{"compound": "MgY2F8", "space_group": "C2/m", "method": "r2SCAN shifted to the HSE06 gap", "refractive index at 589 nm (perpendicular to the ab plane)": 1.47, "refractive index at 589 nm (along b)": 1.49, "refractive index at 589 nm (along a)": 1.51}
{"compound": "ZrK2Si3O9", "space_group": "P6_3/m", "system": "holes", "method": "HSE06+SOC", "remark": "The holes are so heavy that they may hop rather than move in bands, which the calculation assumes", "Seebeck coefficient at 600 K (doping 1e+18 per cm³) [μV/K]": 830, "Seebeck coefficient at 600 K (doping 1e+19 per cm³) [μV/K]": 632, "Seebeck coefficient at 600 K (doping 1e+20 per cm³) [μV/K]": 434, "Seebeck coefficient at 600 K (doping 1e+21 per cm³) [μV/K]": 238}
{"compound": "C9H11N3O2S", "space_group": "Cc", "method": "r2SCAN+rVV10 shifted to the HSE06 gap", "refractive index at 589 nm (at 35° from a)": 1.92, "refractive index at 589 nm (along b)": 2.13, "refractive index at 589 nm (at 52° from c)": 2.16}
{"compound": "cubic Cs3Sb", "space_group": "Fm-3m", "method": "r2SCAN+rVV10", "remark": "without LO-TO splitting", "highest zone-center phonon frequency [cm-1]": 77}
{"compound": "Cs3Ac2NpS6", "space_group": "C2/m", "method": "r2SCAN+rVV10", "hole mass (along a) [m_e]": 25, "hole mass (along b) [m_e]": 34}
{"compound": "Ru2Si", "space_group": "Pnma", "system": "neutral missing Ru atom (v_Ru), Wyckoff position 4c at (0.17, 0.25, 0.57), Ru-rich limit", "method": "r2SCAN", "unrelaxed formation energy [eV]": 1.94, "change of net moment [μB]": 0.0}
{"compound": "Cu2BaGeS4 (10-10)", "space_group": "P3_121", "system": "S-terminated, with S and BaCu beneath, from the bulk band edges", "method": "HSE06", "surface electron affinity [eV]": 2.84}
{"compound": "In6Rh3Te (1 0 0)", "space_group": "Fmm2", "method": "r2SCAN", "remark": "on (100), C next to Rh, O to In", "barrier to splitting gaseous CO2 in r2SCAN [eV]": 0.70, "barrier to splitting adsorbed CO2 in r2SCAN [eV]": 0.86, "transition-state energy for splitting CO2 in r2SCAN [eV]": 0.70, "energy of CO2's fragments side by side in r2SCAN [eV]": -0.46}